{"formula": "GaCuMg", "sg": "P-62m", "xc": "r²SCAN", "bulk modulus [GPa]": 82}
{"formula": "AlSc2Si2", "sg": "C2/m", "xc": "r²SCAN", "unscreened plasma energy of free electrons [eV]": 2.87, "least unscreened plasma energy over polarisations [eV]": 2.54, "lowest plasmon [eV]": 16.27, "sunlight absorbed by an opaque piece [%]": 45, "daylight through a 10 nm film [%]": 23, "width of hyperbolic range [eV]": 0.00}
{"formula": "Zn3BiI3", "sg": "Pm", "xc": "r²SCAN+D3(BJ)-ATM", "lowest optical phonon at the zone centre (negative if imaginary) [cm⁻¹]": 25.03}
{"formula": "epsilon-FeSi-type NiSi", "case": "point defect Rh_Si, 1/16 substitution", "xc": "optB88-vdW", "density of states within about 0.4 eV of the Fermi level [states/eV per atom]": 0.349}
{"formula": "GaFeMn2", "sg": "Fm-3m", "xc": "r²SCAN", "mean Bader charge (Mn) [e]": 0.30, "mean Bader charge (Fe) [e]": -0.21, "mean Bader charge (Ga) [e]": -0.39}
{"formula": "CaNiSe2O8", "sg": "R-3", "xc": "HSE", "calculated least direct gap [eV]": 5.28}
{"formula": "NbZrB4", "sg": "Pmma", "case": "2:2 superlattice", "xc": "TM", "volume [Å³/atom]": 10}
{"formula": "K3CePa2O9", "sg": "P-3m1", "xc": "r²SCAN", "states at Fermi level with spin-orbit coupling [per eV per atom]": 0.28}
{"formula": "ZnSrTeO5", "sg": "C2/c", "case": "holes", "xc": "HSE06 + spin-orbit coupling", "Seebeck coefficient at 300 K (doping 1e+18 per cm³) [μV/K]": 732, "Seebeck coefficient at 300 K (doping 1e+19 per cm³) [μV/K]": 534, "Seebeck coefficient at 300 K (doping 1e+20 per cm³) [μV/K]": 338, "Seebeck coefficient at 300 K (doping 1e+21 per cm³) [μV/K]": 157}
{"formula": "Li2B3O4F3", "sg": "P2_12_12_1", "xc": "r²SCAN", "bulk modulus [GPa]": 34}
{"formula": "Y3ScC2Te2", "sg": "P3m1", "xc": "r²SCAN", "mean Bader basin volume (Y) [Å³]": 15.0, "mean Bader basin volume (Sc) [Å³]": 11.1, "mean Bader basin volume (C) [Å³]": 22.0, "mean Bader basin volume (Te) [Å³]": 35.5}
{"formula": "AuDyGe", "sg": "P6_3mc", "case": "holes", "xc": "HSE", "Seebeck coefficient at 900 K (doping 1e+18 per cm³) [μV/K]": -21, "Seebeck coefficient at 900 K (doping 1e+19 per cm³) [μV/K]": -20, "Seebeck coefficient at 900 K (doping 1e+20 per cm³) [μV/K]": -7}
{"formula": "β-LiUO6As", "xc": "r²SCAN", "elastic constant (C44) [GPa]": 24.5, "elastic constant (C55) [GPa]": 42.7, "elastic constant (C66) [GPa]": 21.1, "elastic constant (C14) [GPa]": -0.3, "elastic constant (C15) [GPa]": -0.1, "elastic constant (C16) [GPa]": -10.8}
{"formula": "InScCu2O4", "sg": "P-3m1", "xc": "HSE", "calculated least direct gap [eV]": 3.11, "calculated band gap with spin-orbit coupling [eV]": 2.12, "density [g/cm³]": 5.50, "energy above competing phases [meV/atom]": 3}
{"formula": "CdScNaCl6", "sg": "P3", "xc": "r²SCAN", "lowest optical phonon at the zone centre (negative if imaginary) [cm⁻¹]": 28.99}
{"formula": "AgH2N", "sg": "P-42_1m", "xc": "MVS", "electron effective mass [m_e]": 0.21}
{"formula": "CuNi4Nd", "sg": "Cmmm", "xc": "GGA-PBEsol", "volume [Å³/atom]": 13}
{"formula": "Bi2PbS4", "sg": "Pnma", "xc": "r²SCAN shifted to the HSE06 gap + spin-orbit coupling", "refractive index at long wavelengths": 3.86, "electronic permittivity": 14.9, "refractive index at 589 nm": 4.70, "birefringence at long wavelengths": 0.212, "birefringence at 589 nm": 0.387, "onset of direct absorption at 1 per μm [eV]": 1.31}
{"formula": "HfRu(110) [Pm-3m]/Sc2Se3(001) [Fddd] contact", "xc": "r²SCAN+rVV10 with HSE06 band edges", "remark": "this method failed a lab check: a barrier's change between two metals on one substrate", "electron barrier [eV]": 0.21, "hole barrier [eV]": 1.04}
{"formula": "Hf4CuSi4 on Si(111)", "xc": "r²SCAN", "interface energy [J/m²]": -0.05}
{"formula": "ZrY5As6", "sg": "C2/m", "xc": "r²SCAN", "shear modulus [GPa]": 61.7, "Young's modulus [GPa]": 150, "Poisson ratio": 0.22, "density [g/cm³]": 5.74, "hydrostatic bulk modulus [GPa]": 88.8, "universal anisotropy index": 0.52}
{"formula": "SrNb4O11", "sg": "P6322", "xc": "r²SCAN", "remark": "signs depend on the cell's orientation", "ions' part of the Pockels coefficient (r41) [pm/V]": -2.67}
{"formula": "Au6Ag2Pd3", "sg": "C2/m", "xc": "r²SCAN", "colour CIELAB (L*)": 80, "colour CIELAB (a*)": 1, "colour CIELAB (b*)": 6, "colour CIELAB (C*)": 6}
{"formula": "ordered Cd0.125Zn0.875Se", "sg": "F-43m", "case": "point defect Pr_Cd, at the allowed chemical potentials that minimize its formation energy", "xc": "r²SCAN with HSE06 band edges", "remark": "further charges may be stable", "formation energy with Fermi level in mid gap [eV]": 1.41}